First-principles data

Al2CrS4 (I-4, no. 82) by DFT-r2SCAN -> compression modulus 44 GPa
Zr4SbAs2P (P-6m2) by DFT-r2SCAN -> compression modulus 123 GPa
La2Pt3GaSi4 (Ibam, no. 72) by DFT-r2SCAN -> compression modulus 135 GPa
In5Te6 (C2/m, no. 12) by r2SCAN+rVV10 -> compression modulus 44 GPa
Gd2Ge2O7 (Fd-3m) by DFT-r2SCAN -> compression modulus 210 GPa
MoRhB4 (Pmma, no. 51) by DFT-r2SCAN -> compression modulus 288 GPa
LiZn2ScS4 (P3m1) by r2SCAN+rVV10 -> compression modulus 67 GPa
BaVO3 (P21/m) by DFT-r2SCAN -> compression modulus 78 GPa
Ba2Ni2Sn2N (C2/m, no. 12) by DFT-r2SCAN -> compression modulus 47 GPa
Ca2Ta2O7 (Fd-3m, no. 227) by DFT-r2SCAN -> compression modulus 164 GPa
Ba(C6H4O2N)(NO3) (P-1, no. 2) by r2SCAN+rVV10 -> compression modulus 27 GPa
Eu2Mo2O7 (Fd-3m) by DFT-r2SCAN -> compression modulus 171 GPa